Computed values

Nb3Mo intermetallic [P4/mmm] by r2SCAN → unit cell volume (Z = 1) 69.28 Å³, volume per atom 17.32 Å³
titanium niobium nitride TiNbN2 [P4/mmm] by PET-OMat-S (machine-learned potential) → unit cell volume (4 atoms) 41.63 Å³, volume per atom 10.41 Å³
CsRbCd2MnTe4 [Ima2] by r2SCAN+rVV10 → unit cell volume (36 atoms) 1297 Å³, volume per atom 36.04 Å³
copper molybdenum oxide Cu2MoO5 [C2/m] by r2SCAN+U → unit cell volume 428.8 Å³, number of formula units Z 4